First-principles data

triclinic lutetium pyrogermanate [P-1], Sb on the Ge site (SbGe), 2i site at (0.23, 0.94, 0.35)
functional: r2SCAN with HSE06 band edges
charge-state transition level (1-/1+) referenced to the VBM: 3.72 eV
charge-state transition level (1-/1+) under the CBM: 1.58 eV

monoclinic CaB5O8(OH)·H2O [P2_1/c], H self-interstitial (H_i)
functional: DD-RSH-CAM
charge-state transition level (1-/1+) referenced to the VBM: 6.24 eV
charge-state transition level (1-/1+) under the CBM: 3.90 eV

alpha-vanadium pentoxide [Pmmn], Li at an interstitial site (Li_i)
functional: r2SCAN+rVV10 with HSE06 band edges
remark: further charges may be stable
charge-state transition level (0/1+) referenced to the VBM: 2.85 eV
charge-state transition level (0/1+) under the CBM: 0.41 eV

melt-quenched amorphous InGaZnO4, Se on the Ga site (SeGa), mean across sites
functional: HSE
remark: this method failed its lab check; a learned potential made the glass
charge-state transition level (2+/3+) referenced to the VBM: 1.38 eV
charge-state transition level (2+/3+) under the CBM: 1.31 eV
charge-state transition level (1+/2+) referenced to the VBM: 0.62 eV
charge-state transition level (1+/2+) under the CBM: 2.07 eV
charge-state transition level (1+/3+) referenced to the VBM: 1.00 eV
charge-state transition level (1+/3+) under the CBM: 1.69 eV

TbTaO4 [C2/c], interstitial Tb
functional: r2SCAN with HSE06 band edges
remark: further charges may be stable; 4f levels left out
charge-state transition level (2+/3+) referenced to the VBM: 3.71 eV
charge-state transition level (2+/3+) under the CBM: 2.00 eV
charge-state transition level (1+/2+) referenced to the VBM: 4.07 eV
charge-state transition level (1+/2+) under the CBM: 1.63 eV
charge-state transition level (0/1+) referenced to the VBM: 4.73 eV
charge-state transition level (0/1+) under the CBM: 0.98 eV

triclinic C17H15N3O4S [P-1], Cl on the O site (ClO), 2i site at (0.48, 0.56, 0.74)
functional: DD-RSH-CAM
charge-state transition level (0/1+) referenced to the VBM: 0.70 eV
charge-state transition level (0/1+) under the CBM: 3.65 eV
charge-state transition level (1-/0) referenced to the VBM: 3.74 eV
charge-state transition level (1-/0) under the CBM: 0.61 eV

beta-MgMoO4 [C2/m], interstitial H
functional: DD-RSH-CAM
charge-state transition level (0/1+) referenced to the VBM: 4.41 eV
charge-state transition level (0/1+) under the CBM: 2.78 eV
charge-state transition level (1-/0) referenced to the VBM: 7.01 eV
charge-state transition level (1-/0) under the CBM: 0.18 eV

C17H17ClN2O3 [P-1], Cl vacancy
functional: HSE
charge-state transition level (1-/0) referenced to the VBM: 2.40 eV
charge-state transition level (1-/0) under the CBM: 1.08 eV